Calculated properties

Li$_{10}$Ca$_4$CdSi$_5$S$_{20}$ (I222)
functional: r2SCAN+rVV10
conventional cell volume: 1520 Å³
number of formula units Z: 2

Si3GeN4O2 (P1)
functional: PBE
conventional cell volume: 127.2 Å³
number of formula units Z: 1